DFT results

With r²SCAN, we obtain for CsNi(CN)2Cl (I4/mmm) a magnetization M of 0.00 μB/atom.
Calculations on IrCsF₆ (R-3m) (under uniaxial strain of +1.5% in the [0001] direction) with vdW-DF-C09 yield a magnetization M of 0.25 μB/atom.
Calculations on MnZrSi (P4/nmm) with r²SCAN yield a magnetization M of 0.00 μB/atom.
With r²SCAN, we obtain for Ga₆ZnCa (P4/mmm) a magnetization M of 0.00 μB/atom.
Calculations on NiC₂N₂SeS (Cm) (under uniaxial strain of +3% in the [010] direction) with TASK yield a magnetization M of 0.29 μB/atom.
With PBEsol+SOC, we obtain for NiMgO₂ (Pmmm) a magnetization M of 0.00 μB/atom.
Calculations on MnPdAs2 (Pmn21) with r²SCAN yield a magnetization M of 0.89 μB/atom.
Calculations on NiCoFeV (Pmmm) with r²SCAN (remark: doubtful) yield a magnetization M of 0.46 μB/atom.
Calculations on LaYAuZn (P4mm) with r²SCAN yield a magnetization M of 0.05 μB/atom.
Calculations on Ga₈Mn₄Zr (I4/mmm) with r²SCAN yield a magnetization M of 0.79 μB/atom.
With r²SCAN, we obtain for TiBaP₂ (I-42d) a magnetization M of 0.00 μB/atom.
Calculations on Cu₂Pu (Imma) with r²SCAN yield a magnetization M of 0.00 μB/atom.
Calculations on TiZr₄Te₈ (R-3m) with r2SCAN+rVV10 yield a magnetization M of 0.00 μB/atom.
Calculations on CsHgBr3 (P3121) with r2SCAN+rVV10 yield a magnetization M of 0.00 μB/atom.
With GGA-PBEsol, we obtain for Ti2FePtNi4Pd4 (P1) (on the lattice of Mn2FePtNi4Pd4) a magnetization M of 0.41 μB/atom.
Calculations on UBeSrN₃ (P2₁/m) with r²SCAN yield a magnetization M of 0.00 μB/atom.
With r²SCAN, we obtain for ErCu2Ga2 (I4/mmm) (remark: 4f moments left out) a magnetization M of 0.00 μB/atom.
Calculations on V₂RhS₄ (C2/m) with r²SCAN yield a magnetization M of 0.00 μB/atom.
Calculations on U₂CaBa₃S₉ (P-3m1) with r2SCAN+rVV10 yield a magnetization M of 0.00 μB/atom.
Calculations on Ru₃MgLa₂Sr₂O₁₂ (P1) with r²SCAN yield a magnetization M of 0.30 μB/atom.
Calculations on BaPa4O10 (R-3m) with r²SCAN yield a magnetization M of 0.13 μB/atom.
With GGA-PBEsol, we obtain for NiPt₅Fe₆ (Immm) (biaxially strained by +2% in the (100) plane, cell otherwise fixed) a magnetization M of 1.63 μB/atom.
With r²SCAN, we obtain for GaMnCrW (F-43m) a magnetization M of 0.50 μB/atom.
With vdW-DF-cx, we obtain for In₂Y₃Te₆ (R-3m) a magnetization M of 0.00 μB/atom.
Calculations on cubic cobaltous oxide (Fm-3m) with rev-vdW-DF2 (remark: in its own antiferromagnetic order) yield a magnetization M of 0.00 μB/atom.
With r2SCAN+rVV10, we obtain for FeBaP (P4/nmm) a magnetization M of 0.00 μB/atom.
Calculations on MnRb₄S₄ (P4₂/nmc) with r2SCAN+rVV10 yield a magnetization M of 0.33 μB/atom.
With r2SCAN+rVV10, we obtain for Al₃MnTa₂ (P6₃/mmc) a magnetization M of 0.00 μB/atom.
With r2SCAN+rVV10, we obtain for In₂MgGeN₄ (I-4) a magnetization M of 0.00 μB/atom.
Calculations on palladium (Pd) with OFR2 yield a magnetization M of 0.27 μB/atom.
Calculations on CrCu₂SbTe₄ (R-3m) ((2,2) superlattice) with HSE yield a magnetization M of 0.38 μB/atom.
Calculations on Pt₅Ni (P4/mmm) with r2SCAN+SOC (remark: doubtful) yield a magnetization M of 0.34 μB/atom.